DFT results

rhombohedral Sr3LaPt8 (space group R3m) by DFT (r2SCAN) => unscreened plasma energy of free electrons 4.13 eV, lowest plasmon 11.98 eV, plasmonic quality −ε1/ε2 at 633 nm 0.29, sunlight absorbed by an opaque piece 41 %, daylight through a 10 nm film 26 %, width of hyperbolic range 0.00 eV
orthorhombic SrAuSn2 (space group Cmcm) by DFT (r2SCAN) => unscreened plasma energy of free electrons 4.49 eV, least unscreened plasma energy over polarisations 2.29 eV, lowest plasmon 11.84 eV, sunlight absorbed by an opaque piece 44 %, daylight through a 10 nm film 30 %, width of hyperbolic range 0.00 eV
cubic LuBe13 (space group Fm-3c) by DFT (r2SCAN) => unscreened plasma energy of free electrons 4.27 eV, lowest plasmon 18.24 eV, sunlight absorbed by an opaque piece 45 %, daylight through a 10 nm film 27 %, mean interband ε2 from 800 to 2500 nm 18
cubic Laves phase GdIr2 by DFT (r2SCAN) => unscreened plasma energy of free electrons 2.78 eV, lowest plasmon 14.55 eV, plasmonic quality −ε1/ε2 at 633 nm 0.24, sunlight absorbed by an opaque piece 34 %, daylight through a 10 nm film 13 %, mean interband ε2 from 800 to 2500 nm 60
rhombohedral Fe4Co3 (space group R3m) by DFT (r2SCAN) => unscreened plasma energy of free electrons 6.60 eV, least unscreened plasma energy over polarisations 6.38 eV, lowest plasmon 6.97 eV, plasmonic quality −ε1/ε2 at 633 nm 0.17, sunlight absorbed by an opaque piece 36 %, daylight through a 10 nm film 24 %
monoclinic TiNb3In (space group C2/m) by DFT (r2SCAN) => unscreened plasma energy of free electrons 2.99 eV, least unscreened plasma energy over polarisations 2.78 eV, lowest plasmon 18.32 eV, plasmonic quality −ε1/ε2 at 633 nm 0.04, sunlight absorbed by an opaque piece 38 %, daylight through a 10 nm film 18 %
tetragonal La4AgGa3 (space group P4/mmm) by DFT (r2SCAN) => unscreened plasma energy of free electrons 2.69 eV, least unscreened plasma energy over polarisations 2.53 eV, lowest plasmon 12.07 eV, plasmonic quality −ε1/ε2 at 633 nm 0.18, sunlight absorbed by an opaque piece 39 %, daylight through a 10 nm film 22 %
orthorhombic La3Zn3In2 (space group Cmcm) by DFT (r2SCAN) => unscreened plasma energy of free electrons 2.31 eV, least unscreened plasma energy over polarisations 2.06 eV, lowest plasmon 11.96 eV, plasmonic quality −ε1/ε2 at 633 nm 0.07, sunlight absorbed by an opaque piece 42 %, daylight through a 10 nm film 23 %
Y4ZnIn (space group P4/mmm) by DFT (r2SCAN) => unscreened plasma energy of free electrons 2.68 eV, least unscreened plasma energy over polarisations 1.12 eV, lowest plasmon 12.50 eV, sunlight absorbed by an opaque piece 46 %, daylight through a 10 nm film 30 %, width of hyperbolic range 0.00 eV
Zr5Bi (space group Cmmm) by DFT (r2SCAN) => unscreened plasma energy of free electrons 2.96 eV, least unscreened plasma energy over polarisations 2.69 eV, lowest plasmon 16.42 eV, sunlight absorbed by an opaque piece 41 %, daylight through a 10 nm film 21 %, width of hyperbolic range 0.00 eV
cubic YTaRu2 (space group Fm-3m) by DFT (r2SCAN) => unscreened plasma energy of free electrons 2.69 eV, lowest plasmon 13.73 eV, plasmonic quality −ε1/ε2 at 633 nm 0.01, sunlight absorbed by an opaque piece 42 %, daylight through a 10 nm film 24 %, mean interband ε2 from 800 to 2500 nm 50
orthorhombic La2Mg3Cu9 (space group C222) by DFT (r2SCAN) => unscreened plasma energy of free electrons 3.93 eV, least unscreened plasma energy over polarisations 3.69 eV, lowest plasmon 12.07 eV, plasmonic quality −ε1/ε2 at 633 nm 0.51, sunlight absorbed by an opaque piece 33 %, daylight through a 10 nm film 27 %
tetragonal La2NiPt3Ga4 (space group P-4m2) by DFT (r2SCAN) => unscreened plasma energy of free electrons 4.23 eV, least unscreened plasma energy over polarisations 2.51 eV, lowest plasmon 13.59 eV, plasmonic quality −ε1/ε2 at 633 nm 0.28, sunlight absorbed by an opaque piece 38 %, daylight through a 10 nm film 32 %
orthorhombic HfFeIr (space group Imma) by DFT (r2SCAN) => unscreened plasma energy of free electrons 3.84 eV, least unscreened plasma energy over polarisations 3.22 eV, lowest plasmon 16.52 eV, sunlight absorbed by an opaque piece 42 %, daylight through a 10 nm film 17 %, width of hyperbolic range 0.00 eV
PdAu6 (space group R-3m) by DFT (r2SCAN) => unscreened plasma energy of free electrons 7.54 eV, least unscreened plasma energy over polarisations 7.04 eV, plasmonic quality −ε1/ε2 at 633 nm 0.99, sunlight absorbed by an opaque piece 25 %, daylight through a 10 nm film 37 %, width of hyperbolic range 0.00 eV
tetragonal Pt9CuIn2 (space group P4/mmm) by DFT (r2SCAN) => unscreened plasma energy of free electrons 4.77 eV, least unscreened plasma energy over polarisations 4.18 eV, lowest plasmon 23.32 eV, plasmonic quality −ε1/ε2 at 633 nm 0.35, sunlight absorbed by an opaque piece 33 %, daylight through a 10 nm film 17 %
cubic Cu3FeS4 (space group P-43m) by DFT (r2SCAN) => unscreened plasma energy of free electrons 1.57 eV, lowest plasmon 19.28 eV, sunlight absorbed by an opaque piece 68 %, daylight through a 10 nm film 57 %, mean interband ε2 from 800 to 2500 nm 7.0
tetragonal V5Mo2Ir (space group I4/mmm) by DFT (r2SCAN) => unscreened plasma energy of free electrons 5.33 eV, lowest plasmon 11.20 eV, plasmonic quality −ε1/ε2 at 633 nm 0.07, sunlight absorbed by an opaque piece 35 %, daylight through a 10 nm film 16 %, width of hyperbolic range 0.00 eV
Co2PtTe6 (space group P-31m) by r²SCAN+rVV10 => unscreened plasma energy of free electrons 4.36 eV, least unscreened plasma energy over polarisations 3.39 eV, lowest plasmon 18.74 eV, sunlight absorbed by an opaque piece 44 %, daylight through a 10 nm film 21 %, width of hyperbolic range 0.00 eV
Sc3Ni2IrSn3 (space group P-62m) by DFT (r2SCAN) => unscreened plasma energy of free electrons 3.18 eV, least unscreened plasma energy over polarisations 1.71 eV, lowest plasmon 10.92 eV, sunlight absorbed by an opaque piece 49 %, daylight through a 10 nm film 18 %, width of hyperbolic range 0.36 eV
monoclinic Ca3Pt4Si2 (space group C2/m) by DFT (r2SCAN) => unscreened plasma energy of free electrons 3.93 eV, least unscreened plasma energy over polarisations 2.07 eV, lowest plasmon 13.05 eV, plasmonic quality −ε1/ε2 at 633 nm 0.43, sunlight absorbed by an opaque piece 39 %, daylight through a 10 nm film 36 %
orthorhombic Ni2Al (space group Pnma) by DFT (r2SCAN) => unscreened plasma energy of free electrons 5.10 eV, least unscreened plasma energy over polarisations 4.95 eV, lowest plasmon 17.65 eV, plasmonic quality −ε1/ε2 at 633 nm 0.45, sunlight absorbed by an opaque piece 37 %, daylight through a 10 nm film 36 %
rhombohedral Y3Rh8Pt (space group R-3m) by DFT (r2SCAN) => unscreened plasma energy of free electrons 3.93 eV, least unscreened plasma energy over polarisations 3.36 eV, lowest plasmon 10.17 eV, plasmonic quality −ε1/ε2 at 633 nm 0.46, sunlight absorbed by an opaque piece 33 %, daylight through a 10 nm film 19 %
Mg3Ga7 (space group C2/m) by DFT (r2SCAN) => unscreened plasma energy of free electrons 8.26 eV, least unscreened plasma energy over polarisations 7.79 eV, lowest plasmon 13.58 eV, plasmonic quality −ε1/ε2 at 633 nm 1.7, sunlight absorbed by an opaque piece 13 %, daylight through a 10 nm film 10 %